Computed values

formula; space group; functional; remark; magnetic moment per formula unit [μB]
Cl6 Cs2 Mn1 Tl1; Fm-3m; HSE; other calculations of this phase find no net moment; 4.0
Cr4 Ni15 Zn1; P4/mmm; r²SCAN; -; 7.12
Mn3O4 (trimanganese tetraoxide); I41/amd; r²SCAN; in its own antiferromagnetic order; 0.00
Ca1 Ga1 La1 O4; Cmc21; r²SCAN; -; 0.00
delta1-molybdenum mononitride; -; GGA-PBE; -; 0.00
Sc2WO5; P42/m; r²SCAN; -; 0.00
K2HgGeO4; I-4; r2SCANh; -; 0.00
Ni3 Rh2; Immm; GGA-PBEsol; doubtful; 0.70
O8 Sb1 V3 Zn2; R-3m; GGA-PBEsol; not the ground state; 5.82
Co1 Fe2 Mn2 Ni3; P4mm; GGA-PBEsol; "doubtful; another spin order may be lower"; 8.08
Bi2WO6 (BWO); P2/c; r²SCAN; -; 0.00
Cs3CuSiTe3Se; Cm; r²SCAN; -; 0.00
Cl4 Cu1 Zn1; P-1; r2SCAN+rVV10; -; 0.00
Al1 Sb1 Te1 Zn1; Pmn21; r2SCAN+rVV10; -; 0.00
Rh2CoNiTi3Al; Amm2; GGA-PBEsol; "doubtful; another spin order may be lower"; 1.11
Cs1 Mn1 Na2 S4; I-42m; GGA-PBE; -; 0.00
Dy12 Ge5 S28; P1; HSE; 4f moments left out; 0.00
Fe5 Ni2; C2/m; TM; -; 14.23
Co1 Pd1; R-3m; WC; -; 2.18
Cu3 Sc4 Zn1; P4/mmm; r²SCAN; -; 0.00
Ge1 Ir1 Mg1; Pnma; r²SCAN; -; 0.00
NpB4 (neptunium tetraboride); P4/mbm; r²SCAN; -; 0.00
LiCa2Ir3; R-3m; r²SCAN; -; 1.29
KTmS2; R-3m; LDA (VWN); other calculations of this phase find no net moment; 1.95